When the (11-20) surface of Sr2CrNbO6 in P63/mmc is calculated with r2SCAN+U, the surface ionization potential (IP) is 5.43 eV.

We ran PBEsol on the (11-20) face of hexagonal CdSnS2 in P63mc, hexagonal (10.2 Å thick film) and found that its surface ionization potential (IP) is 5.29 eV.

When the (100) surface of WMoSe2S2 in Pmma is calculated with r2SCAN+rVV10, the surface ionization potential (IP) is 5.42 eV.

We ran TM on a film, in (11-20) orientation, of RbNaTlBi (around 11 Å in thickness, indices relative to the ordered structure's axes, outermost Na exchanged for In) and found that its ionization potential (IP) is 3.42 eV.

When the (100) face of defect chalcopyrite ZnAl2Te4 is calculated with r2SCAN+rVV10, the surface ionization potential (IP) is 5.53 eV.

We ran r2SCAN on the Al_B defect in a sheet of BSe (site fraction 1/32) and found that its ionization potential (IP) is 5.82 eV.

We ran HSE06 on the (10-1) face of monoclinic BiSb3S6 in P21/m, monoclinic (terminated by Sb over S and S, from the bulk band edges) and found that its surface ionization potential (IP) is 5.26 eV.

We ran r2SCAN on the (110) face of monoclinic ZrSi2O6 in C2/c, monoclinic (terminated by O over ZrO, from the bulk band edges) and found that its surface ionization potential (IP) is 7.43 eV.

We ran HSE06 on the (110) face of monoclinic Gd11Y5O24 in C2, monoclinic (terminated by GdO3 over 2 Gd and YO3, from the bulk band edges) and found that its surface ionization potential (IP) is 5.57 eV.

We ran r2SCAN+rVV10 on the (010) face of orthorhombic InGa2N3 in Cmc21, orthorhombic and found that its surface ionization potential (IP) is 5.64 eV.

When the (120) face of CaGeO3 perovskite in Pnma, orthorhombic (terminated by O over O and Ca2Ge2O2, from the bulk band edges) is calculated with HSE06, the surface ionization potential (IP) is 8.03 eV.

When the (001) face of triclinic Y3AgO6 in P-1, triclinic (terminated by a half layer of Ag over O, from the bulk band edges) is calculated with r2SCAN, the surface ionization potential (IP) is 6.22 eV.

We ran r2SCAN on the (100) face of tetragonal MgCu2SiSe4 in I-42m, tetragonal (14.2 Å thick film) and found that its surface ionization potential (IP) is 5.97 eV.

We ran r2SCAN on the (010) face of orthorhombic KCu2NbS4 in Ama2, orthorhombic and found that its surface ionization potential (IP) is 4.77 eV.

When the (100) face of beta-MgSO4 (terminated by O over S and 3 O, from the bulk band edges) is calculated with HSE06, the surface ionization potential (IP) is 11.35 eV.

When the (10-1) face of monoclinic Rb4Fe2O5 in C2/c, monoclinic (terminated by Rb over a half layer of O and Rb2Fe2O3, from the bulk band edges) is calculated with HSE06, the surface ionization potential (IP) is 4.04 eV.